Within PET-MAD-S 1.6 (machine-learned potential), InGa3Al2N6 in Cm is found to have a unit cell volume (24 atoms) of 280.6 Å³. Within DFT-PBEsol, rock-salt InSb in Fm-3m is found to have a unit cell volume of 218.5 Å³ and a number of formula units Z of 4. Within MACE-MPA-0 (machine-learned potential), SnGe2O6 in C222 is found to have a unit cell volume (18 atoms) of 337.4 Å³. SrRh2Sn2 in Fmmm was studied in DFT-r2SCAN, where its unit cell volume (20 atoms) equals 453.7 Å³. Ca3Zn in Pm-3m was studied in DFT-r2SCAN, where its unit cell volume equals 129.7 Å³ and its number of formula units Z equals 1. Y2CoIrB2N2 in P-4m2 was studied in DFT-r2SCAN, where its unit cell volume (Z = 1) equals 96.00 Å³ and its volume per atom equals 12.00 Å³. Sn5S2Se2Te in R3m was studied in DFT-HSE06, where its unit cell volume (hexagonal axes) equals 827.5 Å³ and its number of formula units Z equals 3. Within MACE-MPA-0 (machine-learned potential), RhCo2Ir6 in Immm is found to have a unit cell volume of 247.2 Å³ and a number of formula units Z of 2. CuTa2S4 in Pmc21 was studied in DFT-r2SCAN, where its unit cell volume equals 253.8 Å³ and its number of formula units Z equals 2. spinel Sn3N4 was studied in SCAN, where its unit cell volume (Z = 8) equals 737.4 Å³. HgGaAsCl2 in Fddd was studied in DFT-r2SCAN, where its unit cell volume equals 2221 Å³ and its number of atoms in the cell equals 80. NaTiFeBiO6 in R3 was studied in DFT-HSE06, where its unit cell volume (hexagonal axes) equals 346.6 Å³ and its number of atoms in the cell equals 30. RhFe4 in R-3m was studied in PET-OMat-S (machine-learned potential), where its unit cell volume (hexagonal axes, 15 atoms) equals 175.2 Å³ and its volume per atom equals 11.68 Å³. MnCr2PbSe6 in R3 was studied in DFT-r2SCAN, where its unit cell volume (hexagonal axes, 30 atoms) equals 676.4 Å³. Pd5Se2 in C2/c was studied in DFT-r2SCAN, where its unit cell volume equals 459.8 Å³ and its number of formula units Z equals 4. Within DFT-PBEsol, Cs2YbBrCl3 in Cmcm is found to have a unit cell volume (28 atoms) of 970.1 Å³ and a volume per atom of 34.65 Å³. K2ZnF4 in I4/mmm was studied in r2SCAN0, where its unit cell volume equals 210.6 Å³ and its number of atoms in the cell equals 14. Within DFT-r2SCAN, LaNi4P3 in P4/mmm is found to have a unit cell volume of 116.7 Å³ and a number of formula units Z of 1. Within DFT-r2SCAN, Ba3GdRe2O9 in P63/mmc is found to have a unit cell volume (Z = 2) of 447.0 Å³. delafossite CuAlO2 in R-3m was studied in DFT-r2SCAN, where its unit cell volume (hexagonal axes, Z = 3) equals 119.2 Å³. Within r2SCAN+rVV10, Cs5PtSb2 in R-3m is found to have a unit cell volume (hexagonal axes, Z = 3) of 1025 Å³ and a volume per atom of 42.71 Å³. Bi8GaIr7O32 in P1 was studied in r2SCANh, where its unit cell volume (48 atoms) equals 600.0 Å³. Within DFT-HSE06, Ca2RuGa3 in R-3m is found to have a unit cell volume (hexagonal axes) of 343.3 Å³ and a number of formula units Z of 3. Within SevenNet-0 (machine-learned potential), YZnSn in Ima2 (remark: doubtful: it relaxed to a cell whose proportions differ from the given one's by over 8%) is found to have a unit cell volume of 278.6 Å³, a number of formula units Z of 4 and a volume per atom of 23.21 Å³. Within PET-OMat-S (machine-learned potential), InAlPSb in P3m1 is found to have a unit cell volume (4 atoms) of 112.9 Å³ and a volume per atom of 28.23 Å³. Within DFT-HSE06, PtW8O23 in P1 is found to have a unit cell volume of 453.8 Å³ and a number of atoms in the cell of 32. SbSeI in Pnma was studied in r2SCAN+D4, where its unit cell volume (12 atoms) equals 414.4 Å³. Within r2SCAN+U, at 300 K with vibrations, rhodochrosite (MnCO3) in R-3c is found to have a unit cell volume (hexagonal axes) of 314.4 Å³, a number of formula units Z of 6 and a volume per atom of 10.48 Å³. Within DFT-r2SCAN, ScIr3B in Pm-3m is found to have a unit cell volume of 69.80 Å³ and a number of atoms in the cell of 5. TiNb in Pmmn was studied in DFT-r2SCAN, where its unit cell volume (Z = 4) equals 140.5 Å³. Within DFT-PBE, Zn2SSe in P3m1 is found to have a unit cell volume of 87.54 Å³, a number of formula units Z of 1 and a volume per atom of 21.88 Å³. Cs2InScBrCl5 in I4mm was studied in PET-OMat-S (machine-learned potential), where its unit cell volume (20 atoms) equals 712.1 Å³.